DFT results

r2SCAN+U+rVV10 run on Br₆K₃Ti (P2₁/c, No. 14) finished: effective density of states in the valence band at room temperature = 7.8e+20 per cm³, splitting between the top valence band and the next same-spin band = 0.00 eV, splitting between the highest spin-up and highest spin-down valence states = 1.08 eV
r2SCAN+U run on brannerite O₆Ti₂U finished: effective density of states in the valence band at room temperature = 5.6e+20 per cm³, splitting between the top valence band and the next same-spin band = 0.19 eV, splitting between the highest spin-up and highest spin-down valence states = 2.37 eV
r2SCAN meta-GGA run on CaCe₂F₄S₂ (I4/mmm, No. 139) finished: effective density of states in the valence band at room temperature = 1.3e+20 per cm³, splitting between the top valence band and the next same-spin band = 0.01 eV, splitting between the highest spin-up and highest spin-down valence states = 1.70 eV
r2SCAN+U run on orthoferrite EuFeO₃ (Pnma, No. 62) finished: effective density of states in the valence band at room temperature = 4.5e+19 per cm³, splitting between the top valence band and the next same-spin band = 0.00 eV, splitting between the highest spin-up and highest spin-down valence states = 0.09 eV
r2SCAN+U run on F₆NaTiTl₂ (I4/mmm, No. 139) finished: effective density of states in the valence band at room temperature = 1.3e+21 per cm³, splitting between the top valence band and the next same-spin band = 2.94 eV
r2SCAN meta-GGA run on GeO₆PdRh (P4₂nm, No. 102) finished: effective density of states in the valence band at room temperature = 2.1e+20 per cm³, splitting between the top valence band and the next same-spin band = 0.00 eV, splitting between the highest spin-up and highest spin-down valence states = 0.15 eV
r2SCAN+rVV10 run on Fr₅O₆Pu (C2/m, No. 12) finished: effective density of states in the valence band at room temperature = 1.3e+20 per cm³, splitting between the top valence band and the next same-spin band = 0.00 eV, splitting between the highest spin-up and highest spin-down valence states = 0.04 eV
r2SCAN+U run on Ni2Mn3W(PO4)6 (P1) finished: effective density of states in the valence band at room temperature = 6.6e+20 per cm³, splitting between the top valence band and the next same-spin band = 0.05 eV, splitting between the highest spin-up and highest spin-down valence states = 1.69 eV
r2SCAN+U+rVV10 run on CsSmMnBr6 (P312) finished: effective density of states in the valence band at room temperature = 3.8e+20 per cm³, splitting between the top valence band and the next same-spin band = 0.00 eV, splitting between the highest spin-up and highest spin-down valence states = 0.62 eV
r2SCAN+U run on CLi₂O₇PV (P2₁, No. 4) finished: effective density of states in the valence band at room temperature = 5.6e+20 per cm³, splitting between the top valence band and the next same-spin band = 0.08 eV, splitting between the highest spin-up and highest spin-down valence states = 1.69 eV
r2SCAN+U run on F₆MgMn₂ (R3̄, No. 148) finished: effective density of states in the valence band at room temperature = 2.2e+21 per cm³, splitting between the top valence band and the next same-spin band = 0.00 eV, splitting between the highest spin-up and highest spin-down valence states = 2.87 eV
r2SCAN+U run on F₆InTiZn (C2/c, No. 15) finished: effective density of states in the valence band at room temperature = 1.6e+21 per cm³, splitting between the top valence band and the next same-spin band = 0.00 eV, splitting between the highest spin-up and highest spin-down valence states = 1.45 eV